Within r2SCAN, Tl2CaPbBr6 in Fm-3m is found to have a conduction-band effective mass of 0.55 m0.